DFT results

Compound; Space group; Theory; Electronic density of states near the Fermi level (within about 0.4 eV) [states/eV per atom]
C6Si2Ta3Ti; P3m1; BEEF-vdW; 0.263